Simulation summary

Ca5TeSe4 (I4/m)
functional: DFT-HSE06
calculated Eg (direct): 3.30 eV
calculated E_gap with SO coupling: 2.58 eV
calculated SOC-corrected minimum direct gap: 3.12 eV

FeBrCl (Cmc2₁, No. 36)
functional: r2SCAN+U+rVV10
calculated Eg (direct): 2.68 eV
calculated E_gap with SO coupling: 2.50 eV

spinel CdIn2O4 (Fd-3m), on the r2SCAN structure
functional: G₀W₀@r2SCAN, plus r2SCAN's shift by spin-orbit coupling
calculated Eg (direct): 2.81 eV

CsWH₂F₈ (P-1, No. 2)
functional: DFT-HSE06
calculated Eg (direct): 2.18 eV

GaUF₆ (Fm-3m, No. 225)
functional: DFT-HSE06
calculated Eg (direct): 3.52 eV

LiCu₂PSe₄ (I-42m, No. 121)
functional: DFT-HSE06
calculated Eg (direct): 1.91 eV

RbSn2Cl5 (I4/mcm)
functional: r2SCAN+rVV10
calculated Eg (direct): 3.33 eV
calculated E_gap with SO coupling: 3.15 eV

AgSbS (Pnma, No. 62)
functional: DFT-HSE06
calculated Eg (direct): 0.86 eV

Co2(SO4)3 (Pbcn)
functional: DFT-HSE06
calculated Eg (direct): 2.53 eV

Ag₂Cu₃Cl₈ (P-1, No. 2)
functional: DFT-HSE06
calculated Eg (direct): 1.76 eV

CaIn2Te4 (I-4)
functional: r2SCAN+rVV10
calculated Eg (direct): 1.87 eV
calculated E_gap with SO coupling: 1.57 eV

LuFeTeO₆ (P-31c, No. 163)
functional: DFT-HSE06
calculated Eg (direct): 3.94 eV
calculated E_gap with SO coupling: 3.88 eV

Na2AgAs (Cmcm)
functional: r2SCAN+rVV10
calculated Eg (direct): 1.02 eV

Zn₂Ti₂SnO₇ (Cmcm, No. 63)
functional: DFT-HSE06
calculated Eg (direct): 3.69 eV
calculated E_gap with SO coupling: 3.51 eV
calculated SOC-corrected minimum direct gap: 3.68 eV

Li₂BaPu₂O₇ (I4/mmm, No. 139)
functional: DFT-HSE06
calculated Eg (direct): 2.73 eV

veszelyite (Cu₂Zn(PO₄)(OH)₃·2H₂O)
functional: DFT-HSE06
calculated Eg (direct): 4.24 eV

Na₂SrNpF₈ (I-4m2, No. 119)
functional: DFT-HSE06
calculated Eg (direct): 4.14 eV

Eu₂YTaO₆ (P2₁/c, No. 14)
functional: DFT-HSE06
calculated Eg (direct): 2.12 eV
calculated E_gap with SO coupling: 1.82 eV

Ca₂TiNbO₆ (P2₁/m, No. 11)
functional: DFT-HSE06
calculated Eg (direct): 1.21 eV

Ba₂SrCrN₄ (Pmmn, No. 59)
functional: DFT-HSE06
calculated Eg (direct): 2.06 eV
calculated E_gap with SO coupling: 1.96 eV

Cs2GaF5 (P4/mmm)
functional: DFT-HSE06
calculated Eg (direct): 7.86 eV
calculated E_gap with SO coupling: 7.68 eV

CsFe(SO4)2 (P-3m1)
functional: DFT-HSE06
calculated Eg (direct): 3.32 eV

Na₃Cu(AsO₄)(CO₃) (P2₁/m, No. 11)
functional: r2SCAN+U
calculated Eg (direct): 2.37 eV

Na₂NiGa₆Al₂₀O₄₁ (Cm, No. 8)
functional: DFT-HSE06
calculated Eg (direct): 4.50 eV

C₇H₈N₂O₄ (P-1, No. 2)
functional: DFT-HSE06
calculated Eg (direct): 3.72 eV
calculated E_gap with SO coupling: 3.72 eV

Tl₂CeMgSe₄ (P2/m, No. 10)
functional: DFT-HSE06
calculated Eg (direct): 1.34 eV
calculated E_gap with SO coupling: 0.85 eV
calculated SOC-corrected minimum direct gap: 1.27 eV

YAgMo2O8 (I-4m2)
functional: DFT-HSE06
calculated Eg (direct): 3.27 eV
calculated E_gap with SO coupling: 3.23 eV

Ba₆ThO₈ (Fm-3m, No. 225)
functional: DFT-HSE06
calculated Eg (direct): 4.09 eV

C14H13NO6Zn (P-1)
functional: DFT-HSE06
calculated Eg (direct): 4.01 eV
calculated E_gap with SO coupling: 4.00 eV

PbGeS₃ (P2₁/c, No. 14)
functional: DFT-HSE06
calculated Eg (direct): 2.88 eV
calculated E_gap with SO coupling: 2.63 eV
calculated SOC-corrected minimum direct gap: 2.65 eV
experiment: band gap = 2.4 eV (monoclinic)

Na₂ScSbS₄ (Imma, No. 74)
functional: DFT-r2SCAN
calculated Eg (direct): 1.69 eV
calculated E_gap with SO coupling: 1.56 eV

K₃Pu₂TiS₆ (C2/m, No. 12)
functional: DFT-HSE06
calculated Eg (direct): 1.95 eV